Computed values

Crystal, Space group, Case, Method, Remark, Result
Ta3AlC2, P63/mmc, "V substituting for Ta (3-fold site), 1 in 24", DFT-r2SCAN, -, density of electronic states g(E) within roughly 0.4 eV on either side of the Fermi level 0.199 states/eV per atom
orthorhombic Al₃PtTaTi, #38, "Au incorporated on the Pt sublattice (AuPt), 1 in every 6 substituted", DFT-HSE06, -, density of electronic states g(E) within roughly 0.4 eV on either side of the Fermi level 0.310 states/eV per atom
cubic AuBiNi, #216, -, DFT-HSE06, -, density of electronic states g(E) within roughly 0.4 eV on either side of the Fermi level 0.339 states/eV per atom
orthorhombic B₂Ru, -, "Sb incorporated on the Ru sublattice (SbRu), x_Sb = 25%", DFT-r2SCAN, -, density of electronic states g(E) within roughly 0.4 eV on either side of the Fermi level 0.311 states/eV per atom
L12 Fe₃Pt, -, "Hf incorporated on the Fe sublattice (HfFe), 1 in every 24 substituted", DFT-HSE06, "doubtful: the cells may differ in a second way, such as a distortion that only some of them made, so their differences needn't come from the stated change", density of electronic states g(E) within roughly 0.4 eV on either side of the Fermi level 0.354 states/eV per atom; degree of spin polarisation around E_F -45.14 %; total spin magnetic moment of the cell 72.8 μ_B; largest atomic spin magnetic moment 3.476 μ_B
beta-MoGe2, I4/mmm, "Sb substituting for Ge, 1 in 18", DFT (LDA), -, density of electronic states g(E) within roughly 0.4 eV on either side of the Fermi level 0.275 states/eV per atom
orthorhombic HfOZr₂, #52, -, DFT-HSE06, -, density of electronic states g(E) within roughly 0.4 eV on either side of the Fermi level 0.366 states/eV per atom
cubic AlCoHfRu, #216, "Sn incorporated on the Al sublattice (SnAl), 1 in every 8 substituted", r2SCAN+SOC, -, density of electronic states g(E) within roughly 0.4 eV on either side of the Fermi level 0.364 states/eV per atom
orthorhombic Ba₆HgIn₃Zn₂, #71, +2.25% shear deformation between [010] and [100], DFT-HSE06, -, density of electronic states g(E) within roughly 0.4 eV on either side of the Fermi level 0.678 states/eV per atom; E_strained − E_unstrained 1.086 meV/atom; shearing stress 0.421 GPa
monoclinic Ga₄PdSc, #11, -, DFT-PBEsol, -, density of electronic states g(E) within roughly 0.4 eV on either side of the Fermi level 0.304 states/eV per atom
tetragonal Cu₆GeSe₈Ti, #119, "P incorporated on the Se sublattice (PSe) (next to 3 Cu and 1 Ti), 1 in every 16 substituted", DFT (LDA), -, density of electronic states g(E) within roughly 0.4 eV on either side of the Fermi level 0.553 states/eV per atom
Zr2TaSe6, -, "neutral Ta vacancy in a sheet, 36-atom cell", DFT-HSE06, -, density of electronic states g(E) within roughly 0.4 eV on either side of the Fermi level 0.186 states/eV per atom
trigonal Cd₃HfRh₈, #156, using the Mg₃HfRh₈ cell parameters, MS-B86bl, -, density of electronic states g(E) within roughly 0.4 eV on either side of the Fermi level 0.710 states/eV per atom
tetragonal Al₂Ir₂MnNiTi₂, #115, "Ru incorporated on the Ir sublattice (RuIr) (site 1 of 2), 1 in every 8 substituted", DFT-PBEsol, -, density of electronic states g(E) within roughly 0.4 eV on either side of the Fermi level 0.514 states/eV per atom
tetragonal Pb₅Si₂Sn, #82, -, SOGGA, -, density of electronic states g(E) within roughly 0.4 eV on either side of the Fermi level 0.210 states/eV per atom
tetragonal Au₆NiTa, #123, -, DFT-r2SCAN, -, density of electronic states g(E) within roughly 0.4 eV on either side of the Fermi level 1.020 states/eV per atom